Simulation summary

La3LuSe6 (space group Pnnm)
functional: RPBE
unit-cell volume (40 atoms): 1139 Å³

Fe4PtNi3 (space group Cmmm)
functional: EAM (force field)
unit-cell volume: 183.3 Å³
number of formula units Z: 2

NiPbF6 (space group R-3)
functional: PBEsol
unit-cell volume (hexagonal axes): 327.4 Å³
number of atoms in the cell: 24

CrSi2 (space group P6422)
functional: PBE
unit-cell volume: 106.9 Å³
number of atoms in the cell: 9

MgCu5 (space group P6/mmm)
functional: r²SCAN+rVV10
unit-cell volume: 80.84 Å³
number of atoms in the cell: 6

Sr6Mn5O15 (space group R32)
functional: r²SCAN+U
unit-cell volume (hexagonal axes): 1004 Å³
number of formula units Z: 3
volume per atom: 12.87 Å³

PbFCl-type CaFBr (space group P4/nmm)
functional: PET-MAD-S 1.6 (machine-learned potential)
unit-cell volume: 121.4 Å³
number of formula units Z: 2

Ba2B6O9(OH)4 (space group P21)
functional: LDA
unit-cell volume: 467.0 Å³
number of formula units Z: 2